Computed values

With DFT (LDA), we obtain for Co2B in I4/mcm a volume of the unit cell (12 atoms) of 97.44 Å³.
With DFT-HSE06, we obtain for Fe4O5 in Cmcm (remark: not the ground state) a volume of the unit cell of 357.4 Å³ and a number of atoms in the cell of 36.
Calculations on GeBi4Te7 in P-3m1 with GFN1-xTB (tight binding) yield a volume of the unit cell of 346.6 Å³ and a number of atoms in the cell of 12.
Calculations on Cd4MgIn3 in R-3m with DFT-HSE06 yield a cell volume V (hexagonal axes, 24 atoms) of 587.3 Å³.
With DFT-HSE06, we obtain for In2B2P3As in P3m1 a volume of the conventional unit cell of 140.3 Å³, a number of formula units Z of 1 and a volume per atom of 17.53 Å³.
Calculations on NaCaTa2O4F in P-6c2 with DFT-r2SCAN yield a unit cell volume (Z = 6) of 663.1 Å³.
Calculations on AgIF6 in Fm-3m with DFT (LDA) yield a unit-cell volume of 642.3 Å³, a number of formula units Z of 4 and a volume per atom of 20.07 Å³.
With DFT-PBEsol, we obtain for Ta2Pb2CGe3 in Pmm2 a volume of the unit cell of 192.7 Å³, a number of atoms in the cell of 8 and a volume per atom of 24.09 Å³.
Calculations on Fr2Ag3Cl5 in C2/m with PET-MAD-S 1.6 (machine-learned potential) yield a unit-cell volume of 592.8 Å³ and a number of formula units Z of 2.
With DFT-r2SCAN, we obtain for LiAl2S3I in Cm a volume of the unit cell of 333.4 Å³ and a number of atoms in the cell of 14.
Calculations on Sb2OSe2 in C2/m with HSE06+D3 yield a unit cell volume of 441.6 Å³ and a number of atoms in the cell of 20.
With PET-OMAD-S (machine-learned potential), we obtain for Lu3Zn4Si2 in P-62m a unit cell volume (9 atoms) of 156.9 Å³ and a volume per atom of 17.44 Å³.
With DFT-PBEsol, we obtain for TiMoCo3Ga3 in P-4m2 a conventional cell volume of 101.6 Å³ and a number of formula units Z of 1.
With r²SCAN+rVV10, we obtain for Sb4TeSe5 in R-3m a unit-cell volume (hexagonal axes) of 842.4 Å³, a number of atoms in the cell of 30 and a volume per atom of 28.08 Å³.
With MACE-MPA-0 (machine-learned potential), we obtain for Zn5S4Te in P3m1 a unit cell volume of 438.4 Å³, a number of atoms in the cell of 20 and a volume per atom of 21.92 Å³.
With r²SCAN+rVV10, we obtain for KLiCu2Cl4 in I222 a volume of the conventional unit cell of 361.1 Å³ and a number of formula units Z of 2.
With r²SCAN+rVV10, we obtain for AgAu2TaTe4 in P-42m a conventional cell volume (8 atoms) of 245.5 Å³.
Calculations on berthierite (FeSb2S4) with PBE0 yield a unit-cell volume (Z = 4) of 643.4 Å³ and a volume per atom of 22.98 Å³.
Calculations on Na2Li3SbO5 in Cm with DFT-r2SCAN yield a cell volume of 243.2 Å³ and a number of atoms in the cell of 22.
With DFT-PBE, we obtain for Al3Si in P6_3/mmc a volume of the conventional unit cell of 128.7 Å³ and a number of formula units Z of 2.
Calculations on La4Bi2AsTe in P2/m with r²SCAN+rVV10 yield a unit cell volume of 270.7 Å³ and a number of atoms in the cell of 8.
Calculations on Ba3AsCl3 in Pm-3m with r²SCAN+rVV10 yield a unit cell volume (7 atoms) of 264.5 Å³.
With PET-OMat-S (machine-learned potential), we obtain for Ca2Mg3Ir in P63/mmc a unit cell volume (12 atoms) of 282.5 Å³.
With DFT-HSE06, we obtain for Mg2VO3 in Fddd a conventional cell volume of 910.1 Å³ and a number of atoms in the cell of 96.